With Boltzmann equation in r²SCAN+U, we obtain for CaNb4VO12 (#1) a relative coherence contribution to the lattice thermal conductivity at 300 K (r2SCAN+U) of 17.3 % and an average frequency-normalised phonon broadening at 300 K at the r2SCAN+U level of 2.9 %.